First-principles data

MACE-MPA-0 (machine-learned potential) predicts that CdAg3KC6N6 (space group P312) (remark: doubtful: it relaxed to a cell whose proportions differ from the given one's by over 8%) has an incompressibility of 26 GPa. r2SCAN with HSE06 band edges gives a S-site vacancy (VS) in BeZn4S5 (space group I-4m2) (on the 2c site with fractional coordinates (0, 0.5, 0.25)) an ε(+2/0) − Ev of 1.49 eV, an Ec − ε(+2/0) of 2.27 eV, an ε(0/-1) − Ev of 2.86 eV, an Ec − ε(0/-1) of 0.89 eV, an ε(-1/-2) − Ev of 3.07 eV and an Ec − ε(-1/-2) of 0.69 eV. r2SCAN shifted to the HSE06 gap predicts that orthorhombic lanthanum dititanate (space group Cmc2_1) has a n∞ of 2.18, an ion-clamped dielectric constant of 4.73, a n(589 nm) of 2.23, a Δn(λ → ∞) of 0.030, a refractive-index anisotropy at 589 nm of 0.033 and an Abbe no. of 28. r2SCAN+rVV10 with HSE06 band edges gives a Sb-on-P antisite (SbP) in ZnSr2SbP (space group P2_1/m) (growth conditions most conducive to defect formation) a formation energy at the VBM for charge state +2 of 1.80 eV, a formation energy at the VBM for charge state +1 of 1.21 eV and a formation energy at the VBM for charge state 0 of 0.82 eV.